Computed values

Q: What does r²SCAN give for LaO8PaV2 in I-4?
A: The energy above hull is 96 meV/atom, the cohesive energy is 6.76 eV/atom, the density is 6.46 g/cm³ and the formation energy with spin-orbit coupling is -3.240 eV/atom.

Task: estimate the r²SCAN result for O5TeW in Cc.
Answer: electron mass (along c) 1.0 m_e, electron mass (along b) 4.3 m_e and electron mass (normal to the bc plane) 12 m_e

Task: estimate the r²SCAN+rVV10 with HSE06 band edges result for CuBSe2(110) on top of hexagonal MoTe2(0001), fit 2.
Answer: valence offset (film less substrate) -0.421 eV and conduction offset (film less substrate) 0.716 eV

Q: What does HSE give for AcHBr2 in P63/mmc?
A: The theoretical least direct gap is 5.31 eV, the theoretical band gap with spin-orbit coupling is 5.29 eV and the theoretical least direct gap with spin-orbit coupling is 5.29 eV.

Task: estimate the r²SCAN result for Sc2Rh4InAl in P4/mmm.
Answer: nearest neighbours (Rh–Al) 2.68 Å, nearest neighbours (Sc–Rh) 2.68 Å and nearest neighbours (Rh–In) 2.77 Å

Q: What does r²SCAN give for Ga2InSc5 in I4/mcm (remark: metallic, and in good metals electrons carry most of the heat)?
A: The bulk over shear modulus is 1.47, the longitudinal sound speed is 5.52 km/s, the transverse sound speed is 3.30 km/s, the mean sound speed is 3.65 km/s, the Debye temperature is 389 K and the minimum lattice thermal conductivity is 0.86 W/(m K).

Q: What does r²SCAN give for In5PtZr in P4/mmm?
A: The reflectance (450 nm) is 55 %, the reflectance (550 nm) is 57 %, the reflectance (633 nm) is 54 % and the reflectance (650 nm) is 56 %.

Q: What does r²SCAN give for a (100) slab of Al2Ca4O11Si2 in C2 (outermost layer half a layer of O, subsurface Ca, from the bulk band edges)?
A: The surface ionization energy is 7.00 eV.

Task: estimate the GGA-PBEsol result for Al4AsNP2 in P-4m2.
Answer: formation energy -0.57 eV/atom

Q: What does r²SCAN+rVV10 give for C22H19CuN3O5S in P1?
A: The quadrupole coupling size (S) is 1.49 MHz and the highest NQR line (S) is 0.782 MHz.

Task: estimate the r²SCAN result for CF2N2Sr2 in P-3m1.
Answer: shear modulus 13.8 GPa, Young's modulus 38.7 GPa, Poisson ratio 0.40, density 3.57 g/cm³, hydrostatic bulk modulus 66.4 GPa and universal anisotropy index 6.6

Q: What does r²SCAN give for F8RaYb2 in C2/m?
A: The electron density of states mass is 37 m_e, the effective density of conduction states at 300 K is 5.6e+21 per cm³, the distance to the next conduction band of its spin is 0.00 eV, the hole density of states mass is 31 m_e, the effective density of valence states at 300 K is 4.4e+21 per cm³ and the distance to the next valence band of its spin is 0.00 eV.

Q: What does r²SCAN give for Ga6SnZn in P-1?
A: The states at the Fermi level per eV per atom of its element (Zn 3d) is 0.011, the states at the Fermi level per eV per atom of its element (Ga 4s) is 0.079, the states at the Fermi level per eV per atom of its element (Ga 4p) is 0.26, the states at the Fermi level per eV per atom of its element (Sn 5s) is 0.076 and the states at the Fermi level per eV per atom of its element (Sn 5p) is 0.33.

Q: What does r²SCAN give for Cu6ScZr in Pmm2?
A: The shear modulus is 39.5 GPa, the Young's modulus is 108 GPa, the Poisson ratio is 0.36, the density is 7.65 g/cm³, the hydrostatic bulk modulus is 132 GPa and the universal anisotropy index is 0.45.

Q: What does r²SCAN+rVV10 give for the Sr3V2O8(01-12)/CaCN2(01-12) interface?
A: The work of separation is 1.14 J/m², the shortest distance across is 2.32 Å and the interface dipole is -0.277 eV.

Task: estimate the r²SCAN result for Au2CoZn5 in I4/mmm.
Answer: nearest neighbours (Co–Zn) 2.58 Å, nearest neighbours (Zn–Zn) 2.58 Å and nearest neighbours (Au–Zn) 2.66 Å

Q: What does PET-OMat-S (machine-learned potential) give for AuNi2Zn in P4/mmm (under an applied pressure of 7.5 GPa)?
A: The volume is 12.7 Å³/atom.

Q: What does a learned potential give for glassy SiAlYON (23.9 at.% Si, 11.6 at.% Al, 1.9 at.% Y, 52 at.% O and 10.7 at.% N)?
A: The density is 2.715 g/cm³, the number density is 76.728 atoms/nm³ and the mean coordination of the cations is 4.187.

Q: What does r²SCANh give for Mg15PdS16 in Im-3m?
A: The theoretical band gap is 1.72 eV.

Task: estimate the r²SCAN+rVV10 result for P63/mmc TaS2(0001) on R-3m NaHF2(01-12).
Answer: shortest distance across 3.02 Å and interface dipole -0.00676 eV

Task: estimate the r²SCAN result for AuGa2Y in Cmcm.
Answer: reflectance (450 nm) 56 %, reflectance (550 nm) 56 %, reflectance (633 nm) 55 % and reflectance (650 nm) 55 %

Q: What does r²SCAN+SOC give for Li2BiPaO6 in R-3?
A: The valence spin splitting is 0.00 meV, the valence spin splitting coefficient α is 0.00 eV Å, the conduction spin splitting is 0.00 meV and the conduction spin splitting coefficient α is 0.00 eV Å.

Q: What does GGA-PBEsol give for CdHg2MgTe4 in I-42m (remark: without LO-TO splitting)?
A: The highest zone-center phonon frequency is 243 cm-1.

Task: estimate the r²SCAN result for Y2BeO4 in Pnma.
Answer: rms displacement along one axis at 298 K (Y) 0.069 Å, rms displacement along one axis at 298 K (Be) 0.077 Å and rms displacement along one axis at 298 K (O) 0.084 Å